## SrRh6Ga12 (space group R-3m)
DFT (r2SCAN) results
distance to the convex hull: 45 meV atom⁻¹
atomization energy per atom: 4.19 eV/atom
density of states at the Fermi energy: 0.26 per eV per atom
γ_bare: 11.6 mJ/(mol K²)
mass density: 8.01 g/cm^3

## AuTi4N2S (space group P-6m2)
DFT (r2SCAN) results
distance to the convex hull: 53 meV atom⁻¹
atomization energy per atom: 5.82 eV/atom
density of states at the Fermi energy: 0.71 per eV per atom
γ_bare: 13.36 mJ/(mol K²)
mass density: 7.31 g/cm^3
formation energy per atom including spin-orbit coupling: -1.488 eV/atom

## CeAm2Po3 (space group Immm)
r2SCAN+rVV10 results
atomization energy per atom: 4.20 eV/atom
density of states at the Fermi energy: 0.62 per eV per atom
γ_bare: 8.76 mJ/(mol K²)
mass density: 9.74 g/cm^3
formation energy per atom including spin-orbit coupling: -1.213 eV/atom

## Mo6PtRh (space group Pm-3)
DFT (PBEsol) results
lowest ω_opt(Γ) (< 0 if imaginary): 100.1 cm⁻¹
average linear thermal expansion coefficient at 300 K: 6.951 10⁻⁶/K
average Grüneisen parameter at 300 K: 2.238
molar heat capacity at constant pressure and 300 K: 198.00 J/(mol K)
standard entropy at 298.15 K: 276.64 J/(mol K)

## Ag7Au3Sn (space group P3m1)
DFT (r2SCAN) results
distance to the convex hull: 99 meV atom⁻¹
atomization energy per atom: 3.03 eV/atom
density of states at the Fermi energy: 0.26 per eV per atom
γ_bare: 6.7 mJ/(mol K²)
mass density: 11.76 g/cm^3
formation energy per atom including spin-orbit coupling: 0.033 eV/atom

## Ba3RhZn (space group Pmmn)
r2SCAN+rVV10 results
distance to the convex hull: 78 meV atom⁻¹
atomization energy per atom: 3.02 eV/atom
density of states at the Fermi energy: 1.02 per eV per atom
γ_bare: 12.00 mJ/(mol K²)
mass density: 5.15 g/cm^3

## TaNi2Ru (space group I4/mmm)
DFT (r2SCAN) results
distance to the convex hull: 50 meV atom⁻¹
atomization energy per atom: 6.16 eV/atom
density of states at the Fermi energy: 0.41 per eV per atom
γ_bare: 3.92 mJ/(mol K²)
mass density: 12.8 g/cm^3
formation energy per atom including spin-orbit coupling: -0.275 eV/atom

## Sc4ZrN4 (space group I4/m)
DFT (r2SCAN) results
distance to the convex hull: 52 meV atom⁻¹
atomization energy per atom: 6.44 eV/atom
density of states at the Fermi energy: 0.27 per eV per atom
γ_bare: 5.67 mJ/(mol K²)
mass density: 4.67 g/cm^3

## ZnMoO2 (space group R-3m)
r2SCAN+U results
distance to the convex hull: 293 meV atom⁻¹
density of states at the Fermi energy: 0.15 per eV per atom
γ_bare: 1.44 mJ/(mol K²)
mass density: 5.97 g/cm^3

## Ba4Sr6CoPd (space group Pmmm)
PBEsol+DMFT results
Sommerfeld parameter γ: 47.36 mJ/(mol K²)

## Nb2WHfO8 (space group Cmmm)
PBEsol+DMFT results
Sommerfeld parameter γ: 23.57 mJ/(mol K²)

## Sc2Ir6B (space group Fm-3m)
DFT (r2SCAN) results
distance to the convex hull: 0.0 meV atom⁻¹
atomization energy per atom: 7.16 eV/atom
density of states at the Fermi energy: 0.39 per eV per atom
γ_bare: 8.19 mJ/(mol K²)
mass density: 16.2 g/cm^3
formation energy per atom including spin-orbit coupling: -0.799 eV/atom

## La2YMg3Ir2Pt (space group Amm2)
DFT (r2SCAN) results
distance to the convex hull: 0.0 meV atom⁻¹
atomization energy per atom: 4.89 eV/atom
density of states at the Fermi energy: 0.51 per eV per atom
γ_bare: 10.80 mJ/(mol K²)
mass density: 8.54 g/cm^3
formation energy per atom including spin-orbit coupling: -0.756 eV/atom

## hexagonal diamond Si
PET-OMAD-S (machine-learned potential) results
average linear thermal expansion coefficient at 300 K: 2.979 10⁻⁶/K
average Grüneisen parameter at 300 K: 0.472
molar heat capacity at constant pressure and 300 K: 20.14 J/(mol K)
standard entropy at 298.15 K: 20.59 J/(mol K)
measured: Si (Fd-3m): linear thermal expansion coefficient 2.6 10⁻⁶/K (substrate), Grüneisen parameter 0.44 (298 K, heat capacity taken from Debye model, expansion and bulk modulus); Si (cubic, Fd-3m): heat capacity 19.7 J/(mol K) (300 K); Si (diamond, Fd-3m): standard entropy 18.8 J/(mol K) (298 K)

## BaSr2AlO (space group P4/mmm)
r2SCAN+rVV10 results
distance to the convex hull: 58 meV atom⁻¹
atomization energy per atom: 3.81 eV/atom
density of states at the Fermi energy: 0.46 per eV per atom
γ_bare: 5.40 mJ/(mol K²)
mass density: 4.08 g/cm^3

## Na2BeGeO4 (space group P21/c)
DFT (r2SCAN) results
constant-volume heat capacity at 50 K: 18.4 J/(mol K)
constant-volume heat capacity at 100 K: 59.2 J/(mol K)
constant-volume heat capacity at 200 K: 112.8 J/(mol K)
constant-volume heat capacity at 298 K: 143.2 J/(mol K)
constant-volume heat capacity at 600 K: 180.0 J/(mol K)
constant-volume heat capacity at 1000 K: 192.0 J/(mol K)